DFT results

crystal, space group, system, theory, result
2H-MoSe2, P63/mmc, "Mo vacancy, in the growth that favours it most", r2SCAN+rVV10 with HSE06 band edges, formation energy E_f of the defect with charge +2 for a Fermi level at the top of the valence band 4.08 eV; formation energy E_f of the defect with charge +1 for a Fermi level at the top of the valence band 3.74 eV; formation energy E_f of the defect with charge 0 for a Fermi level at the top of the valence band 3.81 eV; formation energy E_f of the defect with charge -1 for a Fermi level at the top of the valence band 4.26 eV; formation energy E_f of the defect with charge -2 for a Fermi level at the top of the valence band 5.24 eV; formation energy E_f of the defect with charge -3 for a Fermi level at the top of the valence band 6.47 eV
Ni4Co4Fe, I4/mmm, -, GGA-PBEsol, magnetic moment per atom 1.3 Bohr magnetons per atom